Calculated properties

compound  symmetry  method  result  experiment
KSCN  Pbcm, no. 57  derived from HSE06, and from the study of self-trapping (r2SCAN+rVV10, with the carrier's self-interaction removed), with any spin-orbit correction  calculated band gap (including any spin-orbit correction) minus the self-trapped hole level depth 4.44 eV  -
15R-ZnS  -  r2SCAN  static k value 8  ZnS (zincblende, F-43m): static permittivity = 8.1
YAuIn  P63/mmc  r2SCAN  yttrium electric field gradient (V_zz) 0.26 ×10²¹ V/m²; asymmetry parameter of the electric field gradient at Y 0.00; indium electric field gradient (V_zz) 3.13 ×10²¹ V/m²; asymmetry parameter of the electric field gradient at In 0.00; In quadrupolar coupling constant C_Q (absolute value) 58.4 MHz; highest In NQR frequency 9.73 MHz  -
LiNb3O8  P21/c, no. 14  r2SCAN  average on-site harmonic force constant for lithium 33 N/m; average on-site harmonic force constant for niobium 500 N/m; average on-site harmonic force constant for oxygen 224 N/m  -